MnFeCoPd [I-4m2, tetragonal] / PBEsol (remark: not the ground state) / cell volume: 93.16 Å³ / number of formula units Z: 2
TiGe$_{2}$TeF$_{6}$ [Amm2, orthorhombic] / r2SCAN+D4 / cell volume: 357.0 Å³ / number of atoms in the cell: 20
Heusler NbRu$_{2}$Al / MS1 / cell volume (16 atoms): 232.3 Å³ / volume per atom: 14.52 Å³
In3AlSe6 [Cm] / rVV10 / cell volume: 541.0 Å³ / number of atoms in the cell: 20
Cd$_{3}$Be$_{2}$SSe$_{4}$ [R3m, rhombohedral] / r²SCAN / cell volume (hexagonal axes): 699.3 Å³ / number of formula units Z: 3
Ag$_{2}$AlGaCl$_{2}$Br$_{6}$ [P1, triclinic] / HSE06 (remark: doubtful: the cell may not be fully relaxed) / cell volume (12 atoms): 419.8 Å³
Zn4CdS3Se2 [I4mm] / PBEsol / cell volume: 377.3 Å³ / number of atoms in the cell: 20 / volume per atom: 18.87 Å³
TiSnO4 [Cmmm] / HSE06 / cell volume: 133.9 Å³ / number of atoms in the cell: 12
MgZn$_{3}$Ge$_{2}$Si$_{2}$O$_{12}$ [P1, triclinic] / MACE-MPA-0+D3(BJ) (machine-learned potential) / cell volume: 227.6 Å³ / number of formula units Z: 1
Ba$_{4}$N$_{2}$HCl [R-3m, rhombohedral] / HSE06 / cell volume (hexagonal axes): 619.6 Å³ / number of formula units Z: 3
zircon-type YbVO$_{4}$ / optB88-vdW / cell volume (Z = 4): 316.1 Å³
TiVO$_{4}$(NO$_{3}$) [Pbca, orthorhombic] / r2SCAN+rVV10 / cell volume: 1098 Å³ / number of formula units Z: 8 / volume per atom: 13.72 Å³
Ta$_{4}$AlC$_{3}$ MAX phase / r²SCAN / cell volume (Z = 2): 204.8 Å³ / volume per atom: 12.80 Å³
V$_{2}$ZnN [R-3m, rhombohedral] / vdW-DF-C09 / cell volume (hexagonal axes): 136.2 Å³ / number of formula units Z: 3
Mn3Ru3GeAs2 [P-62m] / r²SCAN / cell volume (9 atoms): 132.0 Å³
B8N2AsP3Sb2 [C2] / SevenNet-0 (machine-learned potential) / cell volume: 385.1 Å³ / number of formula units Z: 2 / volume per atom: 12.04 Å³
CsInSe [P4/nmm, tetragonal] / optB88-vdW / cell volume (6 atoms): 229.9 Å³ / volume per atom: 38.31 Å³
Cs$_{2}$MnCl$_{6}$ [Fm-3m, cubic] / r²SCAN / cell volume (36 atoms): 1085 Å³
Ga$_{2}$Al$_{4}$AsSb$_{5}$ [P3m1, trigonal] / mBEEF / cell volume (12 atoms): 336.9 Å³
Cs$_{2}$MgC$_{2}$O$_{6}$ [R-3m, rhombohedral] / optB88-vdW (remark: doubtful: it relaxed to a cell whose proportions differ from the given one's by over 8%) / cell volume (hexagonal axes, 33 atoms): 495.7 Å³
Cd$_{2}$Sn$_{2}$P$_{3}$As [C2, monoclinic] / PET-OMat-S+D3(BJ) (machine-learned potential) / cell volume (16 atoms): 415.3 Å³
Na$_{2}$AsPS$_{4}$ [P1, triclinic] / PET-MAD-S 1.6 (machine-learned potential) / cell volume (Z = 1): 187.9 Å³
Ba$_{5}$AlAt$_{5}$ [C2/m, monoclinic] / r2SCAN+rVV10 / cell volume (22 atoms): 1105 Å³
VF$_{3}$ [Imma, orthorhombic] / r²SCAN / cell volume: 461.8 Å³ / number of formula units Z: 8 / volume per atom: 14.43 Å³